r2SCAN+rVV10 run on amorphous In51Sn49 oxide (remark: a learned potential made the glass) finished: vibrational entropy S_vib at 300 K = 2.53 k_B per atom, energy of zero-point motion = 64.7 meV per atom
r2SCAN run on AcCoPH in P4/nmm finished: energy above the convex hull = 41 meV per atom, cohesive energy of the solid = 4.40 eV atom⁻¹, electronic density of states at the Fermi level N(EF) = 0.44 per eV per atom, unrenormalized Sommerfeld coefficient γ0 = 4.12 mJ/(mol K²), density ρ = 7.95 g/cm^3, formation energy with SOC = -0.909 eV atom⁻¹
PBEsol run on CaB2GeO6 in R-3 finished: frequency of the lowest Γ-point optical mode (negative values denote imaginary frequencies) = 182.5 cm^-1, average high-frequency dielectric constant = 3.342, directionally averaged linear coefficient of thermal expansion (CTE) at 300 K = 6.027 10⁻⁶/K, heat-capacity-weighted average of the mode Grüneisen parameters at 300 K = 0.898, constant-pressure heat capacity (Cp) at 300 K = 156.6 J/(mol K), standard entropy at 298.15 K = 136.5 J/(mol K)
r2SCAN run on TiNiAuZn in F-43m finished: energy above the convex hull = 84 meV per atom, cohesive energy of the solid = 3.88 eV atom⁻¹, electronic density of states at the Fermi level N(EF) = 0.75 per eV per atom, unrenormalized Sommerfeld coefficient γ0 = 7.12 mJ/(mol K²), density ρ = 10.69 g/cm^3, formation energy with SOC = -0.344 eV atom⁻¹
PET-OMAD-S (machine-learned potential) run on galena (PbS) finished: directionally averaged linear coefficient of thermal expansion (CTE) at 300 K = 22.53 10⁻⁶/K, heat-capacity-weighted average of the mode Grüneisen parameters at 300 K = 2.301, constant-pressure heat capacity (Cp) at 300 K = 50.72 J/(mol K), standard entropy at 298.15 K = 92.42 J/(mol K) [experiment: linear thermal expansion coefficient = 20.3 10⁻⁶/K (300 K), Grüneisen parameter = 1.94 (298 K, from measured expansion, compressibility, heat capacity), heat capacity = 47.8 J/(mol K) (NaCl type, 300 K), standard entropy = 91.3 J/(mol K) (cubic, 298 K)]
r2SCAN run on Sc6TeSe2S3 in C2/m finished: energy above the convex hull = 60 meV per atom, cohesive energy of the solid = 5.23 eV atom⁻¹, electronic density of states at the Fermi level N(EF) = 0.47 per eV per atom, unrenormalized Sommerfeld coefficient γ0 = 13.2 mJ/(mol K²), density ρ = 4.55 g/cm^3, formation energy with SOC = -1.869 eV atom⁻¹
r2SCAN run on MoNi12Sn3 in P4/mmm finished: energy above the convex hull = 25 meV per atom, cohesive energy of the solid = 4.54 eV atom⁻¹, electronic density of states at the Fermi level N(EF) = 0.58 per eV per atom, unrenormalized Sommerfeld coefficient γ0 = 22.1 mJ/(mol K²), density ρ = 9.75 g/cm^3, formation energy with SOC = -0.089 eV atom⁻¹
a learned potential, quasi-harmonic to first order, at constant pressure, without any electrons' part, on a structure that the potential relaxed and DFT didn't run on spinel ZnIn2O4 finished: heat capacity at constant pressure at 300 K by a learned potential = 138.6 J/(mol K)
r2SCAN+U run on FrLuMo2O8 in P-3m1 finished: 50 K vibrational entropy = 61 J/(mol K), 100 K vibrational entropy = 137 J/(mol K), 200 K vibrational entropy = 254 J/(mol K), 298 K vibrational entropy = 341 J/(mol K), 600 K vibrational entropy = 518 J/(mol K), 1000 K vibrational entropy = 662 J/(mol K)
r2SCAN run on AgMn2S4 in Fd-3m finished: energy above the convex hull = 0.0 meV per atom, cohesive energy of the solid = 3.72 eV atom⁻¹, electronic density of states at the Fermi level N(EF) = 0.37 per eV per atom, unrenormalized Sommerfeld coefficient γ0 = 6.16 mJ/(mol K²), density ρ = 4.32 g/cm^3
r2SCAN+rVV10 run on La3PTe2 in Immm finished: energy above the convex hull = 23 meV per atom, cohesive energy of the solid = 5.41 eV atom⁻¹, electronic density of states at the Fermi level N(EF) = 0.48 per eV per atom, unrenormalized Sommerfeld coefficient γ0 = 6.78 mJ/(mol K²), density ρ = 6.16 g/cm^3, formation energy with SOC = -1.866 eV atom⁻¹
r2SCAN run on V17Mn3Si12 in Amm2 finished: energy above the convex hull = 6 meV per atom, cohesive energy of the solid = 5.11 eV atom⁻¹, electronic density of states at the Fermi level N(EF) = 0.55 per eV per atom, unrenormalized Sommerfeld coefficient γ0 = 41.3 mJ/(mol K²), density ρ = 5.59 g/cm^3
r2SCAN run on TmOsB2 in Pnma (remark: 4f levels left out) finished: energy above the convex hull = 0.0 meV per atom, electronic density of states at the Fermi level N(EF) = 0.35 per eV per atom, unrenormalized Sommerfeld coefficient γ0 = 3.28 mJ/(mol K²), density ρ = 13.11 g/cm^3, formation energy with SOC = -0.699 eV atom⁻¹
PBEsol+DMFT run on CoSn4 in Ccce finished: linear specific heat coefficient γ = 5.525 mJ/(mol K²)
r2SCAN run on Pd6InO8 in Fm-3m finished: energy above the convex hull = 0.0 meV per atom, cohesive energy of the solid = 4.12 eV atom⁻¹, electronic density of states at the Fermi level N(EF) = 0.44 per eV per atom, unrenormalized Sommerfeld coefficient γ0 = 15.5 mJ/(mol K²), density ρ = 6.79 g/cm^3
r2SCAN run on CuMg2GaSe4 in I-42m finished: 50 K vibrational entropy = 36.8 J/(mol K), 100 K vibrational entropy = 100.8 J/(mol K), 200 K vibrational entropy = 204.8 J/(mol K), 298 K vibrational entropy = 276.0 J/(mol K), 600 K vibrational entropy = 410.4 J/(mol K), 1000 K vibrational entropy = 511.2 J/(mol K)
r2SCAN+rVV10 run on Si31.8Zr9O14.2N45 glass (remark: a learned potential made the glass) finished: vibrational entropy S_vib at 300 K = 1.48 k_B per atom, energy of zero-point motion = 101 meV per atom
r2SCAN+rVV10 run on Hf20.1La15.8O64 glass (remark: a learned potential made the glass) finished: vibrational entropy S_vib at 300 K = 2.79 k_B per atom, energy of zero-point motion = 59.3 meV per atom
r2SCAN run on MgAuZn in P63/mmc finished: energy above the convex hull = 0.0 meV per atom, cohesive energy of the solid = 2.62 eV atom⁻¹, electronic density of states at the Fermi level N(EF) = 0.26 per eV per atom, unrenormalized Sommerfeld coefficient γ0 = 1.86 mJ/(mol K²), density ρ = 9.35 g/cm^3, formation energy with SOC = -0.431 eV atom⁻¹
r2SCAN run on SrCa2Pt2 in Cmc21 finished: energy above the convex hull = 60 meV per atom, cohesive energy of the solid = 4.28 eV atom⁻¹, electronic density of states at the Fermi level N(EF) = 0.20 per eV per atom, unrenormalized Sommerfeld coefficient γ0 = 2.40 mJ/(mol K²), density ρ = 6.88 g/cm^3, formation energy with SOC = -0.771 eV atom⁻¹
r2SCAN+U run on BaCrSi4O10 in P4/ncc finished: 50 K vibrational entropy = 34 J/(mol K), 100 K vibrational entropy = 90 J/(mol K), 200 K vibrational entropy = 197 J/(mol K), 298 K vibrational entropy = 290 J/(mol K), 600 K vibrational entropy = 504 J/(mol K), 1000 K vibrational entropy = 688 J/(mol K)
r2SCAN run on YFeAl3 in Pnma finished: energy above the convex hull = 88 meV per atom, cohesive energy of the solid = 4.29 eV atom⁻¹, electronic density of states at the Fermi level N(EF) = 0.37 per eV per atom, unrenormalized Sommerfeld coefficient γ0 = 4.40 mJ/(mol K²), density ρ = 4.19 g/cm^3
PET-MAD, harmonic, at constant volume, on a structure that the potential relaxed and DFT didn't run on Ca3ZrO5 in C2/m finished: lattice specific heat Cv at 298 K (harmonic phonons, ML potential) = 181.8 J/(mol K)
r2SCAN+rVV10 run on Hg2TeI in Ima2 finished: energy above the convex hull = 94 meV per atom, cohesive energy of the solid = 1.52 eV atom⁻¹, electronic density of states at the Fermi level N(EF) = 0.09 per eV per atom, unrenormalized Sommerfeld coefficient γ0 = 0.84 mJ/(mol K²), density ρ = 7.80 g/cm^3, formation energy with SOC = -0.149 eV atom⁻¹